DFT results

With r2SCAN meta-GGA, we obtain for rhombohedral Zn₃Ga₄ in R3̄ a formation energy of 0.11 eV per atom.
With r2SCAN meta-GGA, we obtain for rhombohedral Zn₂W₃O₈ in R3m (spin-paired calculation) a formation energy of -1.87 eV per atom.
With MS0, we obtain for rhombohedral NaRhF₆ in R3̄ (remark: doubtful: it includes the strain energy of another functional's geometry) a formation energy of -1.82 eV per atom.
With HSE06 hybrid DFT, we obtain for orthorhombic IrAsTe in Pca2₁ a formation energy of -0.64 eV per atom.
With r2SCAN+rVV10, we obtain for trigonal Na₃Bi₃Se₄S₂ in P3̄m1 a formation energy of -0.87 eV per atom.
With DFT (PBEsol), we obtain for tetragonal TiVAl₂ in I4/mmm a formation energy of -0.31 eV per atom.
Calculations on tetragonal Sr₂ScAgF₈ in I4/mmm with HSE06 hybrid DFT yield a formation energy of -3.58 eV per atom.
With r2SCAN meta-GGA, we obtain for monoclinic LiPbB₅O₁₀ in P2₁/c a formation energy of -2.24 eV per atom.
With HSE06 hybrid DFT, we obtain for hexagonal CsScTe₂ in P6₃/mmc a formation energy of -1.44 eV per atom.
With optB86b-vdW, we obtain for hexagonal Gd₅Si₃ in P6₃/mcm a formation energy of -0.69 eV per atom.
Calculations on hexagonal TlNiF₃ with r2SCAN+U yield a formation energy of -2.17 eV per atom.
With r2SCAN+rVV10, we obtain for Sr2AlSbO6 in Fm-3m a formation energy of -2.87 eV per atom.
Calculations on Rb3PdO2 in Pnnm with r2SCAN+rVV10 yield a formation energy of -1.00 eV per atom.
Calculations on orthorhombic YWN₂ in Pnma with vdW-DF (remark: doubtful: it includes the strain energy of another functional's geometry) yield a formation energy of -1.31 eV per atom.
Calculations on hexagonal La₃RhIn₂Al₃ in P6̄2m with r2SCAN meta-GGA yield a formation energy of -0.66 eV per atom.
Calculations on tetragonal Nb₄VCrMn₆ in I4/mmm with DFT (PBEsol) yield a formation energy of -0.09 eV per atom.